Computed values

Q: What does r²SCAN+rVV10 give for CsNaS3 (space group Cmc21)?
A: The volume of the conventional unit cell is 595.6 Å³ and the number of atoms in the cell is 20.

Q: What does r²SCAN+D3(BJ) give for tin sesquiselenide (Sn2Se3) (space group R-3m)?
A: The cell volume (hexagonal axes) is 389.7 Å³ and the number of atoms in the cell is 15.

Task: estimate the r²SCAN+rVV10 result for BiAlSe3 (space group Ama2).
Answer: unit cell volume (Z = 4) 583.6 Å³ and volume per atom 29.18 Å³

Task: estimate the r²SCAN+SOC result for TaSnSe2 (space group P6_3/mmc).
Answer: unit-cell volume 188.9 Å³, number of formula units Z 2 and volume per atom 23.61 Å³

Q: What does r2SCAN meta-GGA give for In11S16 (space group R-3m)?
A: The unit cell volume (hexagonal axes, Z = 3) is 1936 Å³ and the volume per atom is 23.90 Å³.

Q: What does HSE06 hybrid DFT give for Mn3FeGaS6 (space group P6_3)?
A: The unit cell volume (22 atoms) is 507.1 Å³ and the volume per atom is 23.05 Å³.

Task: estimate the r2SCAN meta-GGA result for MoFe6As4 (space group I4mm).
Answer: conventional cell volume 769.1 Å³ and number of atoms in the cell 44

Q: What does MACE-MPA-0 (machine-learned potential) give for Mn3Co4Ga (space group I4_1/amd)?
A: The unit-cell volume (Z = 4) is 381.0 Å³.

Q: What does MACE-MPA-0 (machine-learned potential) give for Ca2BiNbO6 (space group Pmm2)?
A: The cell volume is 173.2 Å³, the number of formula units Z is 1 and the volume per atom is 17.32 Å³.

Q: What does r²SCAN+rVV10 give for Sr3Lu4O9 (space group R32)?
A: The volume of the conventional unit cell (hexagonal axes, Z = 3) is 727.7 Å³ and the volume per atom is 15.16 Å³.

Task: estimate the r2SCAN meta-GGA result for HfMnHg4 (space group P4/nmm).
Answer: volume of the unit cell (12 atoms) 265.7 Å³ and volume per atom 22.14 Å³

Q: What does r²SCAN+rVV10 give for caesium copper trichloride (CsCuCl3) (space group P2_12_12_1)?
A: The unit-cell volume (20 atoms) is 601.6 Å³.

Task: estimate the SevenNet-l3i5 (machine-learned potential) result for CoRh2Se4 (space group C2/m).
Answer: cell volume (Z = 2) 251.1 Å³

Task: estimate the PET-OMAD-S (machine-learned potential) result for Li2PbSbBi (space group P4mm).
Answer: conventional cell volume 138.0 Å³ and number of formula units Z 1

Task: estimate the mBEEF result for AlTiZnGa (space group Pmmm).
Answer: unit cell volume 59.45 Å³, number of formula units Z 1 and volume per atom 14.86 Å³

Q: What does PBEsol0 give for BaCaF2 (space group R-3m)?
A: The cell volume V (hexagonal axes) is 305.8 Å³ and the number of formula units Z is 3.

Task: estimate the DFT (PBEsol) result for In9Al3O2 (space group P-3m1).
Answer: unit-cell volume 305.2 Å³ and number of formula units Z 1

Task: estimate the HSE12s result for LaLuNi4Ga2 (space group P-6m2).
Answer: unit cell volume (8 atoms) 134.5 Å³

Task: estimate the r²SCAN+D3(BJ)-ATM result for Hf3Al (space group Pm-3n).
Answer: volume of the conventional unit cell 162.2 Å³ and number of atoms in the cell 8

Q: What does r²SCAN+rVV10 give for BaSrFe2O5 (space group I222)?
A: The conventional cell volume is 253.4 Å³, the number of formula units Z is 2 and the volume per atom is 14.08 Å³.

Q: What does PET-OMat-S (machine-learned potential) give for PdNiIn3 (space group P3m1)?
A: The unit cell volume (Z = 1) is 97.46 Å³.

Task: estimate the PET-OMat-S (machine-learned potential) result for Lu2WMo (space group P4mm).
Answer: cell volume 87.33 Å³, number of formula units Z 1 and volume per atom 21.83 Å³

Task: estimate the DFT-LDA result for Rb2Ge2Cl3Br3 (space group P-4m2).
Answer: unit cell volume 287.6 Å³, number of formula units Z 1 and volume per atom 28.76 Å³

Q: What does r²SCAN+U give for BeCo2OF4 (space group I4_1/amd)?
A: The volume of the unit cell is 366.4 Å³ and the number of atoms in the cell is 32.

Q: What does rev-vdW-DF2 give for WPtS2Se2 (space group C2/m)?
A: The unit cell volume is 250.4 Å³, the number of atoms in the cell is 12 and the volume per atom is 20.87 Å³.

Q: What does r²SCAN+rVV10 give for BiI2Br (space group C2/m)?
A: The unit cell volume is 656.3 Å³, the number of atoms in the cell is 16 and the volume per atom is 41.02 Å³.

Task: estimate the PET-OMat-S (machine-learned potential) result for Al2PN (space group P-4m2).
Answer: unit cell volume 60.19 Å³, number of formula units Z 1 and volume per atom 15.05 Å³

Q: What does r2SCAN meta-GGA give for Cu3MnCr4O12 (space group Im-3)?
A: The unit cell volume (40 atoms) is 372.0 Å³ and the volume per atom is 9.300 Å³.

Q: What does r²SCAN+rVV10 give for K2MgHfTe4 (space group P2/m)?
A: The unit cell volume (Z = 1) is 255.5 Å³ and the volume per atom is 31.94 Å³.

Q: What does r²SCAN+rVV10 give for MgCd2ZnS4 (space group I-42m)?
A: The cell volume is 365.9 Å³ and the number of atoms in the cell is 16.

Q: What does DFT-LDA give for TaRu4Al3 (space group Pmmm)?
A: The volume of the unit cell is 108.8 Å³, the number of atoms in the cell is 8 and the volume per atom is 13.60 Å³.

Task: estimate the r²SCAN+rVV10 result for Cu2HgTiSe2Te2 (space group Fmm2).
Answer: unit cell volume 819.0 Å³ and number of formula units Z 4